Computed values

cubic Ca$_{6}$HfSe$_{2}$S$_{6}$ (Fm-3m, cubic) | MACE-MPA-0 (machine-learned potential) | unit-cell volume (60 atoms): 1530 Å³
NaLuO2 (R3m) | PET-OMAD-S (machine-learned potential) | unit-cell volume (hexagonal axes, Z = 3): 156.4 Å³ | volume per atom: 13.03 Å³
Ba2SrLa3Ca6 (I4mm) | GGA-PBEsol | unit-cell volume (24 atoms): 1020 Å³
rhombohedral InAl$_{4}$As$_{2}$P$_{3}$ (R3m, rhombohedral) | optB86b-vdW | unit-cell volume (hexagonal axes): 680.4 Å³ | number of formula units Z: 3 | volume per atom: 22.68 Å³
hexagonal ruthenium arsenide (P6$_{3}$mc, hexagonal) | r²SCAN | unit-cell volume: 80.58 Å³ | number of formula units Z: 2
tetragonal Cd$_{2}$SeS (P-4m2, tetragonal) | LAK | unit-cell volume: 113.8 Å³ | number of formula units Z: 1
Li2MgSb (P63/mmc) | GGA-PBE | unit-cell volume (8 atoms): 178.3 Å³ | volume per atom: 22.29 Å³
monoclinic silver(II) oxide (C2/m, monoclinic) | r²SCAN | unit-cell volume (8 atoms): 106.6 Å³
trigonal CdSb$_{4}$Te$_{7}$ (P-3m1, trigonal) | r2SCAN+D4 | unit-cell volume (Z = 1): 386.5 Å³ | volume per atom: 32.21 Å³
orthorhombic CuAl$_{3}$ (Pmmn, orthorhombic) | EAM (force field) | unit-cell volume: 124.5 Å³ | number of atoms in the cell: 8
Ba3Ga2Bi4 (C2/c) | r2SCAN+rVV10 | unit-cell volume (Z = 4): 1357 Å³
ScNbSn (P4/nmm) | r²SCAN | unit-cell volume (6 atoms): 129.9 Å³